{"formula": "monoclinic BaWN₃", "sg": "C2/m, no. 12", "case": "conduction electrons", "xc": "r2SCAN+SOC", "remark": "The undoped crystal's own electrons and holes change the coefficient by 10 μV/K or more up to 10¹⁸ per cm³ at 900 K, and the second set's often at heavier doping and lower temperature too. Those values hang on the gap, and on giving electrons and holes the same relaxation time. r2SCAN usually makes a gap too narrow. HSE06 gives these bands a gap of 2.02 eV", "Seebeck coefficient at 300 K and a carrier concentration of 1e+18 cm⁻³ [μV K⁻¹]": -686, "Seebeck coefficient at 300 K and a carrier concentration of 1e+19 cm⁻³ [μV K⁻¹]": -488, "Seebeck coefficient at 300 K and a carrier concentration of 1e+20 cm⁻³ [μV K⁻¹]": -290, "Seebeck coefficient at 300 K and a carrier concentration of 1e+21 cm⁻³ [μV K⁻¹]": -102}
{"formula": "tetragonal CaZnSbF", "sg": "P4/nmm, no. 129", "case": "conduction electrons", "xc": "r2SCAN+SOC", "remark": "The undoped crystal's own electrons and holes change the coefficient by 10 μV/K or more up to 10¹⁸ per cm³ at 600 K and up to 10¹⁹ at 900 K, and the second set's often at heavier doping and lower temperature too. Those values hang on the gap, and on giving electrons and holes the same relaxation time. r2SCAN usually makes a gap too narrow. HSE06 gives these bands a gap of 0.76 eV", "Seebeck coefficient at 300 K and a carrier concentration of 1e+18 cm⁻³ [μV K⁻¹]": -376, "Seebeck coefficient at 300 K and a carrier concentration of 1e+19 cm⁻³ [μV K⁻¹]": -189, "Seebeck coefficient at 300 K and a carrier concentration of 1e+20 cm⁻³ [μV K⁻¹]": -44}
{"formula": "monoclinic ZrO2", "sg": "P21/c", "case": "electrons", "xc": "r2SCAN+SOC", "Seebeck coefficient at 300 K and a carrier concentration of 1e+18 cm⁻³ [μV K⁻¹]": -619, "Seebeck coefficient at 300 K and a carrier concentration of 1e+19 cm⁻³ [μV K⁻¹]": -421, "Seebeck coefficient at 300 K and a carrier concentration of 1e+20 cm⁻³ [μV K⁻¹]": -228, "Seebeck coefficient at 300 K and a carrier concentration of 1e+21 cm⁻³ [μV K⁻¹]": -76}
{"formula": "MgCdZn2O4", "sg": "I-42m", "case": "holes", "xc": "r2SCAN+SOC", "Seebeck coefficient at 300 K and a carrier concentration of 1e+18 cm⁻³ [μV K⁻¹]": 600, "Seebeck coefficient at 300 K and a carrier concentration of 1e+19 cm⁻³ [μV K⁻¹]": 404, "Seebeck coefficient at 300 K and a carrier concentration of 1e+20 cm⁻³ [μV K⁻¹]": 227, "Seebeck coefficient at 300 K and a carrier concentration of 1e+21 cm⁻³ [μV K⁻¹]": 113}
{"formula": "trigonal ordered Hg₀.₅Cd₀.₅S", "sg": "P3m1, no. 156", "case": "mobile holes (h⁺)", "xc": "r2SCAN+SOC", "remark": "The undoped crystal's own electrons and holes change the coefficient by 10 μV/K or more up to 10¹⁸ per cm³ at 600 K and up to 10¹⁹ at 900 K, and the second set's often at heavier doping and lower temperature too. Those values, of which some even have their sign reversed, hang on the gap, and on giving electrons and holes the same relaxation time. r2SCAN usually makes a gap too narrow. HSE06 gives these bands a gap of 1.17 eV", "Seebeck coefficient at 300 K and a carrier concentration of 1e+18 cm⁻³ [μV K⁻¹]": 551, "Seebeck coefficient at 300 K and a carrier concentration of 1e+19 cm⁻³ [μV K⁻¹]": 355, "Seebeck coefficient at 300 K and a carrier concentration of 1e+20 cm⁻³ [μV K⁻¹]": 172, "Seebeck coefficient at 300 K and a carrier concentration of 1e+21 cm⁻³ [μV K⁻¹]": 60}
{"formula": "Cu2ZnSnTe3Se", "sg": "Cm", "case": "holes", "xc": "HSE06+SOC", "Seebeck coefficient at 300 K and a carrier concentration of 1e+18 cm⁻³ [μV K⁻¹]": 389, "Seebeck coefficient at 300 K and a carrier concentration of 1e+19 cm⁻³ [μV K⁻¹]": 207, "Seebeck coefficient at 300 K and a carrier concentration of 1e+20 cm⁻³ [μV K⁻¹]": 84, "Seebeck coefficient at 300 K and a carrier concentration of 1e+21 cm⁻³ [μV K⁻¹]": 33}
{"formula": "monoclinic BaTe₂F₁₀", "sg": "C2/c, no. 15", "case": "mobile holes (h⁺)", "xc": "r2SCAN+SOC", "Seebeck coefficient at 300 K and a carrier concentration of 1e+18 cm⁻³ [μV K⁻¹]": 735, "Seebeck coefficient at 300 K and a carrier concentration of 1e+19 cm⁻³ [μV K⁻¹]": 537, "Seebeck coefficient at 300 K and a carrier concentration of 1e+20 cm⁻³ [μV K⁻¹]": 341, "Seebeck coefficient at 300 K and a carrier concentration of 1e+21 cm⁻³ [μV K⁻¹]": 158}
{"formula": "orthorhombic Sr₂TaN₃", "sg": "Cmc2₁, no. 36", "case": "mobile holes (h⁺)", "xc": "HSE06+SOC", "Seebeck coefficient at 300 K and a carrier concentration of 1e+18 cm⁻³ [μV K⁻¹]": 692, "Seebeck coefficient at 300 K and a carrier concentration of 1e+19 cm⁻³ [μV K⁻¹]": 494, "Seebeck coefficient at 300 K and a carrier concentration of 1e+20 cm⁻³ [μV K⁻¹]": 300, "Seebeck coefficient at 300 K and a carrier concentration of 1e+21 cm⁻³ [μV K⁻¹]": 137}
{"formula": "Rb2BeF4", "sg": "Pnma", "case": "electrons", "xc": "HSE06+SOC", "Seebeck coefficient at 300 K and a carrier concentration of 1e+18 cm⁻³ [μV K⁻¹]": -405, "Seebeck coefficient at 300 K and a carrier concentration of 1e+19 cm⁻³ [μV K⁻¹]": -214, "Seebeck coefficient at 300 K and a carrier concentration of 1e+20 cm⁻³ [μV K⁻¹]": -68}
{"formula": "orthorhombic Bi₃NbO₇", "sg": "C222₁, no. 20", "case": "conduction electrons", "xc": "HSE06+SOC", "Seebeck coefficient at 300 K and a carrier concentration of 1e+18 cm⁻³ [μV K⁻¹]": -472, "Seebeck coefficient at 300 K and a carrier concentration of 1e+19 cm⁻³ [μV K⁻¹]": -282, "Seebeck coefficient at 300 K and a carrier concentration of 1e+20 cm⁻³ [μV K⁻¹]": -145, "Seebeck coefficient at 300 K and a carrier concentration of 1e+21 cm⁻³ [μV K⁻¹]": -70}
{"formula": "Cu3NbSe2S2", "sg": "Cmm2", "case": "electrons", "xc": "HSE06+SOC", "Seebeck coefficient at 300 K and a carrier concentration of 1e+18 cm⁻³ [μV K⁻¹]": -603, "Seebeck coefficient at 300 K and a carrier concentration of 1e+19 cm⁻³ [μV K⁻¹]": -406, "Seebeck coefficient at 300 K and a carrier concentration of 1e+20 cm⁻³ [μV K⁻¹]": -217, "Seebeck coefficient at 300 K and a carrier concentration of 1e+21 cm⁻³ [μV K⁻¹]": -73}
{"formula": "La3BiO6", "sg": "R-3", "case": "holes", "xc": "r2SCAN+SOC", "Seebeck coefficient at 300 K and a carrier concentration of 1e+18 cm⁻³ [μV K⁻¹]": 693, "Seebeck coefficient at 300 K and a carrier concentration of 1e+19 cm⁻³ [μV K⁻¹]": 495, "Seebeck coefficient at 300 K and a carrier concentration of 1e+20 cm⁻³ [μV K⁻¹]": 296, "Seebeck coefficient at 300 K and a carrier concentration of 1e+21 cm⁻³ [μV K⁻¹]": 97}
{"formula": "rhombohedral ordered Sn₀.₇₅Ge₀.₂₅Te", "sg": "R3m, no. 160", "case": "mobile holes (h⁺)", "xc": "HSE06+SOC", "Seebeck coefficient at 300 K and a carrier concentration of 1e+18 cm⁻³ [μV K⁻¹]": 259, "Seebeck coefficient at 300 K and a carrier concentration of 1e+19 cm⁻³ [μV K⁻¹]": 104, "Seebeck coefficient at 300 K and a carrier concentration of 1e+20 cm⁻³ [μV K⁻¹]": 92}
{"formula": "ZnGaON", "sg": "Pca21", "case": "holes", "xc": "r2SCAN+SOC", "Seebeck coefficient at 300 K and a carrier concentration of 1e+18 cm⁻³ [μV K⁻¹]": 607, "Seebeck coefficient at 300 K and a carrier concentration of 1e+19 cm⁻³ [μV K⁻¹]": 409, "Seebeck coefficient at 300 K and a carrier concentration of 1e+20 cm⁻³ [μV K⁻¹]": 218, "Seebeck coefficient at 300 K and a carrier concentration of 1e+21 cm⁻³ [μV K⁻¹]": 72}
{"formula": "monoclinic K₂Mg(CO₃)₂·4H₂O", "sg": "P2₁/c, no. 14", "case": "conduction electrons", "xc": "r2SCAN+SOC", "Seebeck coefficient at 300 K and a carrier concentration of 1e+18 cm⁻³ [μV K⁻¹]": -426, "Seebeck coefficient at 300 K and a carrier concentration of 1e+19 cm⁻³ [μV K⁻¹]": -233, "Seebeck coefficient at 300 K and a carrier concentration of 1e+20 cm⁻³ [μV K⁻¹]": -81}
{"formula": "orthorhombic gallium tantalate (GaTaO₄)", "sg": "Cmmm, no. 65", "case": "mobile holes (h⁺)", "xc": "HSE06+SOC", "Seebeck coefficient at 300 K and a carrier concentration of 1e+18 cm⁻³ [μV K⁻¹]": 563, "Seebeck coefficient at 300 K and a carrier concentration of 1e+19 cm⁻³ [μV K⁻¹]": 366, "Seebeck coefficient at 300 K and a carrier concentration of 1e+20 cm⁻³ [μV K⁻¹]": 179, "Seebeck coefficient at 300 K and a carrier concentration of 1e+21 cm⁻³ [μV K⁻¹]": 54}